## AgO33Pb27Ti2 in P1
r2SCAN+rVV10 results
volumetric mass density: 9.20 g/cm3
decomposition energy (negative if stable): 84 meV/atom
E_coh: 4.39 eV per atom

## Ga2O7Si2 in P-1
r2SCAN meta-GGA results
volumetric mass density: 4.22 g/cm3
E_coh: 5.74 eV per atom

## Ag5La4Sc in P4/mmm
r2SCAN meta-GGA results
volumetric mass density: 7.27 g/cm3

## CrO4Sr2 in Immm
r2SCAN+U results
volumetric mass density: 5.30 g/cm3

## AuRh3Y4 in P4/mmm
r2SCAN meta-GGA results
volumetric mass density: 8.63 g/cm3

## amorphous 71.1SiO2-25.8BaO-3.1Al2O3 (mol%)
r2SCAN+rVV10 results
remark: a learned potential made the glass
specific mass: 3.19 g/cm3

## AlLa2LuO6 in R-3
r2SCAN meta-GGA results
volumetric mass density: 7.504 g/cm3
avg. NN distance r_NN: 2.044 Å
unit-cell edge length a: 5.694 Å
c-axis length: 13.61 Å
mean nearest-neighbour (NN) distance of lanthanum for a coordination number of 6: 2.571 Å

## Cu3Sn4Sr2Zn in P-4m2
r2SCAN meta-GGA results
volumetric mass density: 6.69 g/cm3

## Sn4GeTe4Se in R3m
r2SCAN+rVV10 results
volumetric mass density: 6.29 g/cm3

## In3PS3 in Pmn21
LAK results
volumetric mass density: 4.00 g/cm3
measured: In3PS3 (cubic): density 4.99 g/cm³

## FeNbRh2 in I4/mmm
r2SCAN meta-GGA results
volumetric mass density: 10.21 g/cm3
E_coh: 5.88 eV per atom
DOS at the Fermi level: 0.453 per eV per atom

## YRhTiO5 in Pbam
r2SCAN+rVV10 results
volumetric mass density: 5.76 g/cm3
decomposition energy (negative if stable): 21 meV/atom
E_coh: 6.50 eV per atom

## AlAs in P42/mnm
r2SCAN meta-GGA results
volumetric mass density: 3.534 g/cm3
avg. NN distance r_NN: 2.440 Å
unit-cell edge length a: 6.892 Å
c-axis length: 4.033 Å
shortest distance between aluminum and a neighbouring atom: 2.440 Å
measured: AlAs (zincblende, F-43m): density 3.76 g/cm³ (calculated from lattice parameter)

## As3Cr2Y in Cmcm
r2SCAN+rVV10 results
volumetric mass density: 6.24 g/cm3
decomposition energy (negative if stable): 198 meV/atom
E_coh: 4.19 eV per atom
DOS at the Fermi level: 0.26 per eV per atom

## FeGeMn in P-62m
r2SCAN meta-GGA results
volumetric mass density: 7.74 g/cm3

## amorphous 69TiO2-14.9Nb2O5-16.1HfO2 (mol%)
r2SCAN+rVV10 results
remark: a learned potential made the glass
gravimetric density: 4.935 g/cm3
E-modulus: 111.582 GPa
average coordination number of the cations: 5.814
mean bond length ⟨d⟩: 1.981 Å
formation energy: -3.225 eV per atom

## S4Y2Zn in Pnma
r2SCAN meta-GGA results
volumetric mass density: 3.67 g/cm3
decomposition energy (negative if stable): 17 meV/atom
E_coh: 5.06 eV per atom

## AcBaC4 in C2/m
r2SCAN meta-GGA results
volumetric mass density: 5.51 g/cm3
decomposition energy (negative if stable): 28 meV/atom
E_coh: 6.17 eV per atom
DOS at the Fermi level: 0.19 per eV per atom

## ScInTeSe in Pm, 1 + 1 superlattice
r2SCAN meta-GGA results
volumetric mass density: 5.725 g/cm3
avg. NN distance r_NN: 2.893 Å
unit-cell edge length a: 7.489 Å
unit-cell parameter b: 4.027 Å
c-axis length: 7.511 Å
lattice angle β of the conventional cell: 110.2 deg

## B7O3N5 in P-6m2
r2SCAN meta-GGA results
volumetric mass density: 2.27 g/cm3
E_coh: 6.78 eV per atom

## Al2Ga2PSb3 in Cmm2
r2SCAN meta-GGA results
volumetric mass density: 4.576 g/cm3
avg. NN distance r_NN: 2.515 Å
unit-cell edge length a: 8.455 Å
unit-cell parameter b: 8.466 Å
c-axis length: 5.978 Å
mean nearest-neighbour (NN) distance of gallium for a coordination number of 4: 2.591 Å

## Ba2O3Pd in Immm
r2SCAN meta-GGA results
volumetric mass density: 6.78 g/cm3
decomposition energy (negative if stable): -59 meV/atom
E_coh: 4.97 eV per atom

## CuN2Ni6Zn in Pm-3m
DFT (PBEsol) results
volumetric mass density: 8.37 g/cm3
decomposition energy (negative if stable): -2 meV/atom
DOS at the Fermi level: 0.96 per eV per atom

## Cu2Ga2SeTe3 in C2
r2SCAN+rVV10 results
volumetric mass density: 5.93 g/cm3
decomposition energy (negative if stable): 12 meV/atom
E_coh: 3.44 eV per atom